First-principles data

DFT-r2SCAN run on Ba5(O2)(PO4)3 (space group P63/m) finished: unit cell volume = 698.3 Å³, number of formula units Z = 2
DFT-PBEsol run on cubic Be4SeO7 (space group F-43m) finished: unit cell volume = 409.0 Å³, number of formula units Z = 4, volume per atom = 8.520 Å³
rev-vdW-DF2 run on tetragonal BaAu2F12 (space group P-4m2) finished: unit-cell volume (Z = 1) = 259.3 Å³, volume per atom = 17.29 Å³
PET-OMAD-S (machine-learned potential) run on tetragonal Ag6ZnAl (space group P4/mmm) finished: cell volume V = 128.4 Å³, number of formula units Z = 1
DFT-HSE06 run on monoclinic Sc6TeO4 (space group C2/m) finished: volume of the unit cell (Z = 2) = 321.5 Å³
r²SCAN+SOC run on monoclinic TiB (space group P21/m) finished: volume of the conventional unit cell (4 atoms) = 42.32 Å³, volume per atom = 10.58 Å³
PET-OMat-S+D3(BJ) (machine-learned potential) run on orthorhombic CdHg2Te3 (space group Imm2) finished: volume of the unit cell = 420.5 Å³, number of formula units Z = 2, volume per atom = 35.04 Å³
PET-OMat-S (machine-learned potential) run on hexagonal YCuAl (space group P-62m) finished: unit-cell volume (9 atoms) = 172.2 Å³, volume per atom = 19.14 Å³
MACE-MPA-0 (machine-learned potential) run on Ba2NbSnO6 (space group P4/mmm) finished: conventional cell volume (Z = 1) = 147.7 Å³
DFT-PBEsol run on Na2H2S (space group C2/c) finished: unit-cell volume = 287.9 Å³, number of atoms in the cell = 20
PET-OMat-S (machine-learned potential) run on tetragonal Ni4GaSn2Sb (space group I4/mmm) finished: unit cell volume (Z = 2) = 276.5 Å³
DFT-r2SCAN run on tetragonal Nb3B2 (space group P4/mbm) finished: unit cell volume (10 atoms) = 126.9 Å³
DFT-r2SCAN run on rhombohedral AuCuBr6 (space group R-3) finished: cell volume (hexagonal axes) = 646.5 Å³, number of formula units Z = 3, volume per atom = 26.94 Å³
r²SCAN+rVV10 run on trigonal SiSb4Se7 (space group P-3m1) finished: unit-cell volume = 311.9 Å³, number of atoms in the cell = 12, volume per atom = 25.99 Å³
DFT-HSE06 run on trigonal CsNaPH (space group P3m1) finished: cell volume V (Z = 1) = 110.8 Å³, volume per atom = 27.69 Å³
DFT-r2SCAN run on orthorhombic Ba2Sc2O5 (space group Pbam) finished: volume of the unit cell = 282.7 Å³, number of formula units Z = 2, volume per atom = 15.71 Å³
MACE-MPA-0 (machine-learned potential) run on cubic CdEr3N (space group Pm-3m) finished: conventional cell volume = 109.0 Å³, number of atoms in the cell = 5
SevenNet-l3i5 (machine-learned potential) run on tetragonal PdAu (space group I4/mmm) finished: volume of the unit cell (16 atoms) = 267.6 Å³
DFT-r2SCAN run on cubic V6NiZn (space group Pm-3) finished: cell volume (8 atoms) = 103.9 Å³
DFT-PBEsol run on MgPtP (space group Pnma) finished: conventional cell volume (12 atoms) = 188.2 Å³
DFT-PBE run on monoclinic Cs4RbF5 (space group C2/m) finished: volume of the conventional unit cell (20 atoms) = 551.2 Å³, volume per atom = 27.56 Å³
r²SCAN+rVV10 run on C7H6N2S3 (space group P21/c) finished: unit cell volume (72 atoms) = 833.8 Å³, volume per atom = 11.58 Å³
DFT-PBEsol run on Zn2Hg2SSe3 (space group P3m1) finished: volume of the unit cell = 197.8 Å³, number of atoms in the cell = 8
DFT-r2SCAN run on trigonal Mg4Au2O3 (space group P-3m1) finished: cell volume V = 109.0 Å³, number of atoms in the cell = 9, volume per atom = 12.11 Å³
DFT-r2SCAN run on hexagonal Co2TaAl (space group P63/mmc) finished: cell volume V (8 atoms) = 108.2 Å³
DFT-HSE06 run on cubic Na4Cd4As3P (space group P-43m) finished: cell volume V = 276.2 Å³, number of formula units Z = 1
DFT-HSE06 run on trigonal YAlSi2 (space group P-3m1) finished: volume of the conventional unit cell (Z = 2) = 156.2 Å³
DFT-PBEsol run on rhombohedral BaSrTi2O6 (space group R3m) finished: cell volume V (hexagonal axes) = 367.4 Å³, number of atoms in the cell = 30
DFT-r2SCAN run on orthorhombic CaYAlO4 (space group Aem2) finished: volume of the conventional unit cell = 314.4 Å³, number of formula units Z = 4
DFT (LDA) run on tetragonal La3Ni2B2N3 (space group I4/mmm) finished: cell volume V = 269.9 Å³, number of formula units Z = 2
PET-MAD-S 1.6 (machine-learned potential) run on BaWSe4 (space group I41/amd) finished: unit cell volume (24 atoms) = 876.1 Å³
MACE-MPA-0 (machine-learned potential) run on tetragonal Cr2As (space group P4/nmm) finished: cell volume = 78.91 Å³, number of atoms in the cell = 6, volume per atom = 13.15 Å³